ThCr2Si2-type Co₂BaAs₂ (I4/mmm, no. 139) was studied in r²SCAN, where its net moment per formula unit equals 0.00 μB.
Zn2PCl (I-42d) was studied in r²SCAN, where its net moment per formula unit equals 0.00 μB.
Within vdW-DF3-opt2, YTlO₂Br₂ (P2₁/m, no. 11) is found to have a net moment per formula unit of 0.00 μB.
Mn₂BO₄ (Pnma, no. 62) was studied in r²SCAN+U (remark: the magnetic order is undecided), where its net moment per formula unit equals 0.00 μB.
Within r²SCAN, Al₃Rh₂Mn (P4/mmm, no. 123) is found to have a net moment per formula unit of 2.63 μB.
FeY₃Sr (Pm-3m, no. 221) was studied in r²SCAN, where its net moment per formula unit equals 0.12 μB.
Within HSE, InBO₃ (indium orthoborate) (P-31c, no. 163) is found to have a net moment per formula unit of 0.00 μB.
Al₂RhSr (Cmcm, no. 63) was studied in GGA-PBE, where its net moment per formula unit equals 0.00 μB.
NpSeO₅ (P2₁/m, no. 11) was studied in HSE06+D3(BJ) (remark: other calculations of this phase find no net moment), where its net moment per formula unit equals 1.00 μB.
Within LDA, MnW₃ (R-3m, no. 166) (remark: doubtful; another spin order may be lower) is found to have a net moment per formula unit of 1.07 μB.
GaLa₂Si (P2₁/m, no. 11) was studied in r²SCAN (remark: the magnetic order is undecided), where its net moment per formula unit equals 0.00 μB.
Within r²SCAN, ZnAuLu₂ (Fm-3m, no. 225) is found to have a net moment per formula unit of 0.00 μB.
Within GGA-PBEsol, CuPt₁₂Mn₃ (P4/mmm, no. 123) (remark: another spin order may be lower) is found to have a net moment per formula unit of 12.55 μB.
RhSiP (Pmn2₁, no. 31) was studied in r²SCAN, where its net moment per formula unit equals 0.00 μB.
VZrP (Pnma, no. 62) was studied in GGA-PBEsol, where its net moment per formula unit equals 0.00 μB.
Within BEEF-vdW, HoOH (F-43m, no. 216) (remark: other calculations of this phase find no net moment) is found to have a net moment per formula unit of 4.00 μB.
GaAgSiSe₄ (I-4, no. 82) was studied in r²SCAN+rVV10, where its net moment per formula unit equals 0.00 μB.
Within r²SCAN, InCu₂Hf₂ (P4₂/mnm, no. 136) (remark: the magnetic order is undecided) is found to have a net moment per formula unit of 0.47 μB.
Ga₆HgMg₁₆PbAg₈S₃₂ (P-42m, no. 111) was studied in r²SCANh, where its net moment per formula unit equals 0.00 μB.
MoN₂ (molybdenum dinitride) (P-6m2, no. 187) was studied in r²SCAN, where its net moment per formula unit equals 0.00 μB.
BaSi₄O₉ (Ama2, no. 40) was studied in r²SCAN, where its net moment per formula unit equals 0.00 μB.
Within r²SCAN, skutterudite Sn3Ir2Se3 (R-3) is found to have a net moment per formula unit of 0.00 μB.
Within r²SCAN+rVV10, perovskite-type Rh₃LuB (remark: the magnetic order is undecided) is found to have a net moment per formula unit of 0.41 μB.
Within r²SCAN+rVV10, ZnInSbTe (Pmn21) is found to have a net moment per formula unit of 0.00 μB.